DFT (r2SCAN) gives hexagonal praseodymium cobalt boride PrCo4B in P6/mmm, #191 an electron occupation of the 5d subshell per praseodymium atom of 2.5, a normalized first moment of the occupied Pr 5d projected density of states about EF of -2.86 eV, an electron occupation of the 3d subshell per cobalt atom of 7.8, a normalized first moment of the occupied Co 3d projected density of states about EF of -2.35 eV, an electron occupation of the 2p subshell per boron atom of 2.7 and a normalized first moment of the occupied B 2p projected density of states about EF of -3.95 eV.
HSE06 + SOC gives n-type carriers in rhombohedral MgGeF6 in R-3, #148 a thermoelectric power (TEP) at 600 K with doping of 1e+18 per cubic centimetre of -524 μV/K, a thermoelectric power (TEP) at 600 K with doping of 1e+19 per cubic centimetre of -327 μV/K and a thermoelectric power (TEP) at 600 K with doping of 1e+20 per cubic centimetre of -147 μV/K.
DFT (r2SCAN) gives tetragonal yttrium magnesium silicide Y2MgSi2 in P4/mbm, #127 a bulk elastic modulus of 81 GPa.
DFT (r2SCAN) gives Pd8BiSb2 in P-1 an elastic stiffness constant C44 of 36.2 GPa, an elastic stiffness constant C55 of 29.8 GPa, an elastic stiffness constant C66 of 37.8 GPa, an elastic stiffness constant C14 of -1.0 GPa, an elastic stiffness constant C15 of 9.1 GPa and an elastic stiffness constant C16 of 9.8 GPa.